Computed values

Within DFT (PBEsol), AlY4As5 (space group I4/m, tetragonal) is found to have a unit cell volume of 457.3 Å³ and a number of formula units Z of 2.